[AM05] Co3IrGe4 (C2/m) (remark: doubtful: it includes the strain energy of another functional's geometry): ΔEf = -0.28 eV atom⁻¹
[r²SCAN+rVV10] AsBi3Se3Te3 (R3m): ΔEf = -0.27 eV atom⁻¹
[PET-MAD-S 1.6 (machine-learned potential)] F3HgK (Pm-3m): ΔEf = -2.14 eV atom⁻¹
[r²SCANh] ilmenite-type MnSnO3 (R-3): ΔEf = -1.93 eV atom⁻¹
[MACE-MPA-0 (machine-learned potential)] PtTaTiW (P4mm): ΔEf = -0.45 eV atom⁻¹
[vdW-DF-C09] Pt3RhZn4 (P4/mmm): ΔEf = -0.56 eV atom⁻¹
[r²SCAN+rVV10] C12H22F3OP (Cc): ΔEf = -0.37 eV atom⁻¹
[r²SCAN+rVV10] Na2TeI6 (P21/c): ΔEf = -0.72 eV atom⁻¹